{"formula": "glassy tin-tellurium-sulfur (7 at.% Sn, 62 at.% Te and 31 at.% S)", "xc": "r2SCAN with HSE06's shift", "remark": "a learned potential made the glass; this method failed a lab check: Tauc gap, between like materials", "computed Tauc gap [eV]": 0.694}
{"formula": "glassy Si26.7Ca11.7Al3.3O35N23.3", "xc": "r2SCAN with HSE06's shift", "remark": "a learned potential made the glass", "computed Tauc gap [eV]": 5.38, "refractive index at 633 nm": 1.777}
{"formula": "amorphous Ge40Sb21Te39", "xc": "r2SCAN with HSE06's shift", "remark": "a learned potential made the glass; this method failed a lab check: Tauc gap, between like materials", "computed Tauc gap [eV]": 0.466}
{"formula": "amorphous B52Si22Al16Zn10 oxide", "xc": "r2SCAN with HSE06's shift", "remark": "a learned potential made the glass", "computed Tauc gap [eV]": 6.044, "refractive index at 633 nm": 1.527}
{"formula": "glassy Sn16.1Zn7.7In5.6W5.6O65", "xc": "r2SCAN with HSE06's shift", "remark": "a learned potential made the glass", "computed Tauc gap [eV]": 3.178, "refractive index at 633 nm": 2.055}
{"formula": "glassy germanium-silicon-tellurium-selenium (38 at.% Ge, 25 at.% Si, 29 at.% Te and 8 at.% Se)", "xc": "r2SCAN with HSE06's shift", "remark": "a learned potential made the glass; this method failed a lab check: Tauc gap, between like materials", "computed Tauc gap [eV]": 0.723}
{"formula": "amorphous Sb33As19Te48", "xc": "r2SCAN with HSE06's shift", "remark": "a learned potential made the glass; this method failed a lab check: Tauc gap, between like materials", "computed Tauc gap [eV]": 0.603}
{"formula": "amorphous Al84Hf16 oxide", "xc": "r2SCAN with HSE06's shift", "remark": "a learned potential made the glass", "computed Tauc gap [eV]": 6.019, "refractive index at 633 nm": 1.749}
{"formula": "glassy Hf32.5Al6.2O35.6N25.8", "xc": "r2SCAN with HSE06's shift", "remark": "a learned potential made the glass", "computed Tauc gap [eV]": 3.444, "refractive index at 633 nm": 2.329}
{"formula": "glassy Si26.2Mg5.4Y4.3O64.2", "xc": "r2SCAN with HSE06's shift", "remark": "a learned potential made the glass", "computed Tauc gap [eV]": 6.530, "refractive index at 633 nm": 1.573}
{"formula": "glassy Zr25.9Y10.1Si2.7O39.2N22.1", "xc": "r2SCAN with HSE06's shift", "remark": "a learned potential made the glass", "computed Tauc gap [eV]": 3.416, "refractive index at 633 nm": 2.382}
{"formula": "glassy Hf25.1Al6.5Ti2.8O65.6", "xc": "r2SCAN with HSE06's shift", "remark": "a learned potential made the glass", "computed Tauc gap [eV]": 4.457, "refractive index at 633 nm": 2.052}
{"formula": "glassy Zn22.4Si7.7In6.9W3.7O59.3", "xc": "r2SCAN with HSE06's shift", "remark": "a learned potential made the glass", "computed Tauc gap [eV]": 3.519, "refractive index at 633 nm": 1.919}
{"formula": "glassy germanium-arsenic-tellurium-selenium (20 at.% Ge, 7 at.% As, 44 at.% Te and 29 at.% Se)", "xc": "r2SCAN with HSE06's shift", "remark": "a learned potential made the glass; this method failed a lab check: Tauc gap, between like materials", "computed Tauc gap [eV]": 1.005}
{"formula": "glassy Ta23.8Nb3.3Ba2.7O70.3", "xc": "r2SCAN with HSE06's shift", "remark": "a learned potential made the glass", "computed Tauc gap [eV]": 4.443, "refractive index at 633 nm": 2.098}
{"formula": "glassy antimony-phosphorus-tellurium (13 at.% Sb, 11 at.% P and 76 at.% Te)", "xc": "r2SCAN with HSE06's shift", "remark": "a learned potential made the glass; this method failed a lab check: Tauc gap, between like materials", "computed Tauc gap [eV]": 0.447}
{"formula": "glassy Si19.8Y9Al7.2O64", "xc": "r2SCAN with HSE06's shift", "remark": "a learned potential made the glass", "computed Tauc gap [eV]": 6.395, "refractive index at 633 nm": 1.647}
{"formula": "amorphous B50Si50 oxynitride with 30% N", "xc": "r2SCAN with HSE06's shift", "remark": "a learned potential made the glass", "computed Tauc gap [eV]": 5.72, "refractive index at 633 nm": 1.596}
{"formula": "amorphous Si29Te39S32", "xc": "r2SCAN with HSE06's shift", "remark": "a learned potential made the glass; this method failed a lab check: Tauc gap, between like materials", "computed Tauc gap [eV]": 1.382}